Computed values

Q: What does Boltzmann equation in r²SCAN give for Al1 In3 Sb4 [#215]?
A: The proportion of κL due to wave-like phonon tunnelling at room temperature (Boltzmann equation, r2SCAN) is 0.80 %, the κL,max/κL,min at room temperature (r2SCAN, BTE) is 1.00, the lattice thermal conductivity along the least conductive direction at room temperature (BTE, r2SCAN) is 12.79 W/(m K), the mean phonon Γ/ω at room temperature (r2SCAN BTE) is 0.71 % and the orientationally averaged κ_lat at room temperature from r2SCAN is 12.79 W/(m K).